compound, symmetry, case, functional, remark, result, measured
La3Pd3Al8, Immm, -, r²SCAN, -, energy above hull 68 meV/atom; cohesive energy 4.47 eV/atom; states at Fermi level 0.39 per eV per atom; unenhanced Sommerfeld coefficient 13.0 mJ/(mol K²); density 5.57 g/cm³, -
CoRh2, P-3m1, -, r²SCAN, -, energy above hull 55 meV/atom; cohesive energy 5.17 eV/atom; states at Fermi level 1.18 per eV per atom; unenhanced Sommerfeld coefficient 8.34 mJ/(mol K²); density 11.29 g/cm³, -
Y3FeNi, C2/m, "double counting: fixed, bands: r2scan, kelvin: 600", r²SCAN+DMFT at 600 K with a fixed double counting, -, "magnetic ions' share of the states at the poorer edge of the gap by DMFT, taken as 0 if there is no gap or a wide band sets it 0.00 %; electronic heat capacity coefficient by DMFT 22.5 mJ/(mol K²)", -
Nb2Se, P4/nmm, -, PBEsol+DMFT, -, electronic heat capacity coefficient γ 4.644 mJ/(mol K²), -
ordered BaGa1.5Al0.5, Cm, -, r²SCAN, -, energy above hull 39 meV/atom; cohesive energy 3.18 eV/atom; states at Fermi level 0.13 per eV per atom; unenhanced Sommerfeld coefficient 0.93 mJ/(mol K²); density 5.43 g/cm³, -
CH4CsN3, Pnma, -, r²SCAN+rVV10, -, vibrational entropy (50 K) 24.3 J/(mol K); vibrational entropy (100 K) 57.6 J/(mol K); vibrational entropy (200 K) 104.4 J/(mol K); vibrational entropy (298 K) 141.3 J/(mol K); vibrational entropy (600 K) 227.7 J/(mol K); vibrational entropy (1000 K) 311.4 J/(mol K), -
Ba2FeIrO6, P-3m1, -, r²SCAN+U, -, energy above hull 0.0 meV/atom; states at Fermi level 0.19 per eV per atom; unenhanced Sommerfeld coefficient 4.5 mJ/(mol K²); density 7.64 g/cm³; formation energy with spin-orbit coupling -2.151 eV/atom, -
HV2, C2/m, -, r²SCAN, -, energy above hull 9 meV/atom; cohesive energy 4.07 eV/atom; states at Fermi level 0.71 per eV per atom; unenhanced Sommerfeld coefficient 5.01 mJ/(mol K²); density 6.00 g/cm³, VH0.5 (alloy): Sommerfeld coefficient = 4.54 mJ/(mol K²)
SnSbP, Pbam, -, "r²SCAN+rVV10, harmonic", -, ratio of the lowest phonon gap's upper edge to its lower (1 if there is no gap) by r2SCAN 1.05; zero-point energy by r2SCAN 30.8 meV per atom; vibrational entropy at 298 K by r2SCAN 110.4 J/(mol K), -
La3Pt2, R-3, -, r²SCAN, -, energy above hull 11 meV/atom; cohesive energy 5.68 eV/atom; states at Fermi level 0.89 per eV per atom; unenhanced Sommerfeld coefficient 10.45 mJ/(mol K²); density 9.59 g/cm³; formation energy with spin-orbit coupling -1.032 eV/atom, -
Au7In3 with 9/18 substitution of In atoms by Ga, -, -, r²SCAN, it fails the test of stability, volume change on forming from the elements -3.47 %; heat of formation -0.136 eV/atom; energy above competing phases 0.016 eV/atom, -
Ag8Au, I4/mmm, -, r²SCAN, -, energy above hull 0.0 meV/atom; cohesive energy 2.96 eV/atom; states at Fermi level 0.23 per eV per atom; unenhanced Sommerfeld coefficient 4.86 mJ/(mol K²); density 11.31 g/cm³; formation energy with spin-orbit coupling -0.029 eV/atom, -
BaF8Sc2, C2/m, -, r²SCAN, -, isochoric heat capacity (50 K) 34 J/(mol K); isochoric heat capacity (100 K) 104 J/(mol K); isochoric heat capacity (200 K) 196 J/(mol K); isochoric heat capacity (298 K) 233 J/(mol K); isochoric heat capacity (600 K) 263 J/(mol K); isochoric heat capacity (1000 K) 271 J/(mol K), -
CoSiTa4, I422, -, PBEsol+DMFT, -, electronic heat capacity coefficient γ 15.864 mJ/(mol K²), -
K2MgS6Sn2, C2/m, -, r²SCAN+rVV10, -, isochoric heat capacity (50 K) 64 J/(mol K); isochoric heat capacity (100 K) 152 J/(mol K); isochoric heat capacity (200 K) 229 J/(mol K); isochoric heat capacity (298 K) 252 J/(mol K); isochoric heat capacity (600 K) 268 J/(mol K); isochoric heat capacity (1000 K) 272 J/(mol K), -
MgPtAg, C2/m, -, r²SCAN, -, energy above hull 106 meV/atom; cohesive energy 3.92 eV/atom; states at Fermi level 0.28 per eV per atom; unenhanced Sommerfeld coefficient 2.01 mJ/(mol K²); density 11.11 g/cm³; formation energy with spin-orbit coupling -0.474 eV/atom, -
C2MgMnO6, R-3, -, r²SCAN+U, -, isochoric heat capacity (50 K) 15 J/(mol K); isochoric heat capacity (100 K) 61 J/(mol K); isochoric heat capacity (200 K) 120 J/(mol K); isochoric heat capacity (298 K) 153 J/(mol K); isochoric heat capacity (600 K) 205 J/(mol K); isochoric heat capacity (1000 K) 230 J/(mol K), -
BIn4N3Ti8, P-3m1, -, r²SCAN, -, energy above hull 37 meV/atom; cohesive energy 5.24 eV/atom; states at Fermi level 0.58 per eV per atom; unenhanced Sommerfeld coefficient 21.9 mJ/(mol K²); density 6.27 g/cm³, -
Au8Ge2In3, C2/m, -, r²SCAN, -, energy above hull 86 meV/atom; cohesive energy 3.30 eV/atom; states at Fermi level 0.28 per eV per atom; unenhanced Sommerfeld coefficient 8.7 mJ/(mol K²); density 12.83 g/cm³; formation energy with spin-orbit coupling -0.045 eV/atom, -
ordered Ba0.25Ca0.75Mg2, R3m, -, r²SCAN, -, energy above hull 16 meV/atom; cohesive energy 1.94 eV/atom; states at Fermi level 0.73 per eV per atom; unenhanced Sommerfeld coefficient 5.13 mJ/(mol K²); density 2.10 g/cm³, -
Nb2PdPt, Cmmm, -, r²SCAN, -, energy above hull 31 meV/atom; cohesive energy 6.17 eV/atom; states at Fermi level 0.69 per eV per atom; unenhanced Sommerfeld coefficient 6.48 mJ/(mol K²); density 12.55 g/cm³; formation energy with spin-orbit coupling -0.512 eV/atom, -
La5Mg2Ru3, I2_13, -, r²SCAN, -, energy above hull 0.0 meV/atom; cohesive energy 4.48 eV/atom; states at Fermi level 0.41 per eV per atom; unenhanced Sommerfeld coefficient 9.6 mJ/(mol K²); density 6.81 g/cm³, -
As2SSe3Sn6, C2/m, -, r²SCAN+rVV10, -, energy above hull 66 meV/atom; cohesive energy 3.47 eV/atom; states at Fermi level 0.39 per eV per atom; unenhanced Sommerfeld coefficient 10.9 mJ/(mol K²); density 6.25 g/cm³; formation energy with spin-orbit coupling -0.283 eV/atom, -
Ba2CuO3, Immm, [010] axis strained uniaxially by -2.4%, PBEsol+DMFT, -, electronic heat capacity coefficient γ 2.076 mJ/(mol K²), -